orthorhombic NiSi2P3 in Imm2 was studied in r2SCAN meta-GGA, where its isochoric heat capacity (50 K) equals 16.8 J/(mol K), its isochoric heat capacity (100 K) equals 49.8 J/(mol K), its isochoric heat capacity (200 K) equals 99.0 J/(mol K), its isochoric heat capacity (298 K) equals 121.8 J/(mol K), its isochoric heat capacity (600 K) equals 141.6 J/(mol K) and its isochoric heat capacity (1000 K) equals 147.0 J/(mol K). Cs3PO4 in Pnma was studied in r2SCAN meta-GGA, where its isochoric heat capacity (50 K) equals 76.0 J/(mol K), its isochoric heat capacity (100 K) equals 109.6 J/(mol K), its isochoric heat capacity (200 K) equals 138.4 J/(mol K), its isochoric heat capacity (298 K) equals 156.0 J/(mol K), its isochoric heat capacity (600 K) equals 183.2 J/(mol K) and its isochoric heat capacity (1000 K) equals 192.8 J/(mol K). Mg2FeO4 in Cmmm was studied in r2SCAN+U, where its isochoric heat capacity (50 K) equals 5.6 J/(mol K), its isochoric heat capacity (100 K) equals 28.7 J/(mol K), its isochoric heat capacity (200 K) equals 87.5 J/(mol K), its isochoric heat capacity (298 K) equals 123.2 J/(mol K), its isochoric heat capacity (600 K) equals 158.9 J/(mol K) and its isochoric heat capacity (1000 K) equals 168.7 J/(mol K). Within r2SCAN+rVV10, PrOBr in P4/nmm is found to have an isochoric heat capacity (50 K) of 21.9 J/(mol K), an isochoric heat capacity (100 K) of 41.7 J/(mol K), an isochoric heat capacity (200 K) of 59.1 J/(mol K), an isochoric heat capacity (298 K) of 66.3 J/(mol K), an isochoric heat capacity (600 K) of 72.3 J/(mol K) and an isochoric heat capacity (1000 K) of 73.8 J/(mol K). Within r2SCAN meta-GGA, orthorhombic La3SbO7 in Cmcm is found to have an isochoric heat capacity (50 K) of 44 J/(mol K), an isochoric heat capacity (100 K) of 106 J/(mol K), an isochoric heat capacity (200 K) of 186 J/(mol K), an isochoric heat capacity (298 K) of 224 J/(mol K), an isochoric heat capacity (600 K) of 260 J/(mol K) and an isochoric heat capacity (1000 K) of 268 J/(mol K). Within r2SCAN meta-GGA, BaHf2O5 in C2/m is found to have an isochoric heat capacity (50 K) of 37.6 J/(mol K), an isochoric heat capacity (100 K) of 80.8 J/(mol K), an isochoric heat capacity (200 K) of 133.6 J/(mol K), an isochoric heat capacity (298 K) of 160.0 J/(mol K), an isochoric heat capacity (600 K) of 187.2 J/(mol K) and an isochoric heat capacity (1000 K) of 195.2 J/(mol K). orthorhombic Cd2GeAs4 in Pnma was studied in r2SCAN meta-GGA, where its isochoric heat capacity (50 K) equals 65.8 J/(mol K), its isochoric heat capacity (100 K) equals 119.0 J/(mol K), its isochoric heat capacity (200 K) equals 156.1 J/(mol K), its isochoric heat capacity (298 K) equals 165.9 J/(mol K), its isochoric heat capacity (600 K) equals 172.2 J/(mol K) and its isochoric heat capacity (1000 K) equals 173.6 J/(mol K). Within r2SCAN meta-GGA, BiSnO2F in P21/m is found to have an isochoric heat capacity (50 K) of 30.0 J/(mol K), an isochoric heat capacity (100 K) of 59.5 J/(mol K), an isochoric heat capacity (200 K) of 93.5 J/(mol K), an isochoric heat capacity (298 K) of 107.5 J/(mol K), an isochoric heat capacity (600 K) of 120.0 J/(mol K) and an isochoric heat capacity (1000 K) of 123.0 J/(mol K). MgTeO4 in P2/c was studied in r2SCAN meta-GGA, where its isochoric heat capacity (50 K) equals 8.4 J/(mol K), its isochoric heat capacity (100 K) equals 33.6 J/(mol K), its isochoric heat capacity (200 K) equals 79.2 J/(mol K), its isochoric heat capacity (298 K) equals 106.2 J/(mol K), its isochoric heat capacity (600 K) equals 135.6 J/(mol K) and its isochoric heat capacity (1000 K) equals 144.0 J/(mol K). rhombohedral Sb4Se3 in R-3m was studied in r2SCAN+rVV10, where its isochoric heat capacity (50 K) equals 91.0 J/(mol K), its isochoric heat capacity (100 K) equals 142.8 J/(mol K), its isochoric heat capacity (200 K) equals 165.2 J/(mol K), its isochoric heat capacity (298 K) equals 170.1 J/(mol K), its isochoric heat capacity (600 K) equals 173.6 J/(mol K) and its isochoric heat capacity (1000 K) equals 174.3 J/(mol K). monoclinic C8H10Mn3N8O10 in P2_1/c was studied in r2SCAN+rVV10, where its isochoric heat capacity (50 K) equals 86 J/(mol K), its isochoric heat capacity (100 K) equals 214 J/(mol K), its isochoric heat capacity (200 K) equals 374 J/(mol K), its isochoric heat capacity (298 K) equals 484 J/(mol K), its isochoric heat capacity (600 K) equals 690 J/(mol K) and its isochoric heat capacity (1000 K) equals 811 J/(mol K). chalcopyrite CuAlS2 was studied in r2SCAN meta-GGA, where its isochoric heat capacity (50 K) equals 20.4 J/(mol K), its isochoric heat capacity (100 K) equals 44.8 J/(mol K), its isochoric heat capacity (200 K) equals 74.4 J/(mol K), its isochoric heat capacity (298 K) equals 86.0 J/(mol K), its isochoric heat capacity (600 K) equals 96.0 J/(mol K) and its isochoric heat capacity (1000 K) equals 98.4 J/(mol K). MnScGaS4 in Pnma was studied in r2SCAN meta-GGA, where its isochoric heat capacity (50 K) equals 37.1 J/(mol K), its isochoric heat capacity (100 K) equals 91.0 J/(mol K), its isochoric heat capacity (200 K) equals 141.4 J/(mol K), its isochoric heat capacity (298 K) equals 158.2 J/(mol K), its isochoric heat capacity (600 K) equals 170.1 J/(mol K) and its isochoric heat capacity (1000 K) equals 172.9 J/(mol K). monoclinic RhSbSe4 in C2/m was studied in r2SCAN+rVV10, where its isochoric heat capacity (50 K) equals 41.4 J/(mol K), its isochoric heat capacity (100 K) equals 96.0 J/(mol K), its isochoric heat capacity (200 K) equals 132.6 J/(mol K), its isochoric heat capacity (298 K) equals 141.6 J/(mol K), its isochoric heat capacity (600 K) equals 147.6 J/(mol K) and its isochoric heat capacity (1000 K) equals 148.8 J/(mol K). Within r2SCAN meta-GGA, BaSr2O3 in Immm is found to have an isochoric heat capacity (50 K) of 36.6 J/(mol K), an isochoric heat capacity (100 K) of 84.0 J/(mol K), an isochoric heat capacity (200 K) of 124.2 J/(mol K), an isochoric heat capacity (298 K) of 136.8 J/(mol K), an isochoric heat capacity (600 K) of 146.4 J/(mol K) and an isochoric heat capacity (1000 K) of 148.2 J/(mol K). Within r2SCAN meta-GGA, orthorhombic PtSn4 in Ccce is found to have an isochoric heat capacity (50 K) of 65.0 J/(mol K), an isochoric heat capacity (100 K) of 103.0 J/(mol K), an isochoric heat capacity (200 K) of 118.5 J/(mol K), an isochoric heat capacity (298 K) of 122.0 J/(mol K), an isochoric heat capacity (600 K) of 124.0 J/(mol K) and an isochoric heat capacity (1000 K) of 124.5 J/(mol K).